First-principles data

Compound	Space group	Method	Result
CuHg₂InS₄	I4̄2m, tetragonal	the study of doping limits (r²SCAN, against HSE06's band edges)	p-type doping limit above the valence-band top 0.47 eV; n-type doping limit below the conduction-band bottom -0.25 eV
Mg3ZnSe4	Pmn21	the study of doping limits (r²SCAN, against HSE06's band edges)	p-type doping limit above the valence-band top 0.16 eV; n-type doping limit below the conduction-band bottom -0.04 eV; higher doping limit 0.16 eV